Computed values

Na2BaNp2O7 (I4/mmm) / r2SCAN / average electron effective mass 6.00 m₀